Formula  Symmetry  Case  Functional  Result
FeNi2Te4  C2/m  (001) plane strained biaxially by +1%  DFT-r2SCAN  volume 20.2 Å³ per atom
nadorite (PbSbO2Cl)  -  conduction-band electrons  HSE06 + spin-orbit coupling  Seebeck coefficient at 900 K (doping 1e+18 per cm³) -507 μV/K; Seebeck coefficient at 900 K (doping 1e+19 per cm³) -311 μV/K; Seebeck coefficient at 900 K (doping 1e+20 per cm³) -137 μV/K
La4ScTe5  R-3m  -  r2SCAN+rVV10  unscreened plasma energy of free electrons 4.38 eV; least unscreened plasma energy over polarisations 4.28 eV; lowest plasmon 13.87 eV; sunlight absorbed by an opaque piece 51 %; daylight through a 10 nm film 72 %; width of hyperbolic range 0.00 eV
NbAl5  Cm  -  DFT-PBEsol  lowest optical phonon at the zone centre (negative if imaginary) 147.3 cm⁻¹; electron-phonon coupling constant λ 0.393; electrons' mean free path at 300 K 9.746 nm
U3Si2C2  I4/mmm  -  DFT-r2SCAN  interband ε2 (0.5 eV) 38; interband ε2 (0.75 eV) 35; interband ε2 (1 eV) 33; interband ε2 (1.25 eV) 30; interband ε2 (1.5 eV) 28; interband ε2 (2 eV) 23
Pd3PtAu12  P4/mmm  -  DFT-r2SCAN  mean Bader charge (Pd) 0.08 e; mean Bader charge (Pt) -0.11 e; mean Bader charge (Au) -0.01 e
TiNbGe2Sb2  P4mm  -  DFT-r2SCAN  volume 19.0 Å³ per atom
CaNiSi  P21/c  -  DFT-r2SCAN  formation energy -0.60 eV per atom